Simulation summary

Calculations on a chemically disordered alloy of ScMnxAg1−xGe (x = 0.222) (space group P-62m) with r²SCAN yield a mean sizes of spin moments in atomic spheres (Mn) of 3.68 μB.
With r2SCAN+U, we obtain for a chemically disordered alloy of LuVxNi1−xO3 (x = 0.125) (space group Pnma) a mean sizes of spin moments in atomic spheres (Ni) of 1.28 μB and a mean sizes of spin moments in atomic spheres (V) of 0.10 μB.